Simulation summary

formula & symmetry & system & functional & n-type PF_max (600 K, τ = 10 fs) [μW/(cm K²)] & best-axis power factor S²σ at optimal electron doping at 600 K for a relaxation time of 10 fs [μW/(cm K²)] & thermoelectric power factor (PF) anisotropy ratio, best/worst axis, with electron doping optimized for the best axis (T = 600 K) & Seebeck coefficient at 600 K and a hole concentration of 10²¹ cm⁻³ in the constant relaxation time approximation [μV/K] & inertial (conductivity) effective mass at 10²¹ holes/cm³ and 600 K [m₀] & N$_{v}$*K* at 600 K for a hole density of 10²¹ cm⁻³ \\
\hline
tetragonal Zn$_{2}$GeSiN$_{4}$ & I-4 & temperature: 600, bands: hse06, doping: 21 & Boltzmann transport at a constant relaxation time (r²SCAN's bands fitted to HSE06's, with spin-orbit coupling) & 6.0 & 6.1 & 1.0 & 236 & 1.96 & 6.1 \\